DFT-HSE06 gives HgCdSe2 (P3m1, trigonal) a calculated minimum vertical gap between the valence and conduction bands of 0.58 eV, a calculated band gap including spin-orbit coupling of 0.46 eV and a calculated E_g^dir (with SOC) of 0.46 eV. DFT-HSE06 predicts that LaScP2 (R-3m) has a calculated energy band gap of 0.00 eV.